Within r²SCAN+rVV10, MgMnVTe3 (R3m) is found to have an enthalpy of formation of -0.65 eV per atom.